Calculated properties

Fe1 P1 Se1 (P21/c) was studied in r2SCAN, where its cell volume equals 174.5 Å³ and its number of atoms in the cell equals 12.
WSCl4 (P-1) was studied in HSE06+D3(BJ), where its unit cell volume (Z = 2) equals 301.3 Å³.
Ac2FeAlO6 (Cmmm) was studied in r2SCAN+U, where its cell volume V (40 atoms) equals 482.8 Å³ and its volume per atom equals 12.07 Å³.
Mg2ScMoO6 (C2/m) was studied in r2SCAN, where its conventional cell volume (20 atoms) equals 220.9 Å³ and its volume per atom equals 11.05 Å³.
Fe2Rh2Hg5 (Fmmm) was studied in PBE, where its cell volume (72 atoms) equals 1446 Å³.
Within AM05, MgAl2O4 spinel is found to have a volume of the conventional unit cell of 533.8 Å³, a number of formula units Z of 8 and a volume per atom of 9.532 Å³.
Within PET-OMat-S (machine-learned potential), A15 Ta3Au is found to have a conventional cell volume (Z = 2) of 143.4 Å³.
Ag2 Au1 In4 Sn2 (P-3m1) was studied in r2SCAN, where its volume of the unit cell equals 219.3 Å³, its number of atoms in the cell equals 9 and its volume per atom equals 24.37 Å³.
γ-TiAl (P4/mmm) was studied in PET-OMat-S (machine-learned potential), where its cell volume (Z = 1) equals 32.46 Å³.
Within r2SCAN, Al3 Li2 Ni1 Zr3 (P-62m) is found to have a unit cell volume (9 atoms) of 152.3 Å³.
C1 Cs1 N1 S1 (Pnma) was studied in AM05, where its cell volume V (16 atoms) equals 455.0 Å³.
Within PBE, ZrTi3O8 (P-4m2) is found to have a unit cell volume of 148.2 Å³ and a number of formula units Z of 1.